DFT results

We ran MACE-MPA-0+D3(BJ) (machine-learned potential) on K<sub>2</sub>CdH<sub>2</sub>Br<sub>2</sub> in P4/mmm, #123 and found that its cell volume is 174.0 Å³ and its number of formula units Z is 1.

When Lu<sub>3</sub>YTeSe<sub>5</sub> in P1, #1 is calculated with optB86b-vdW, the volume of the unit cell is 279.4 Å³ and the number of formula units Z is 1.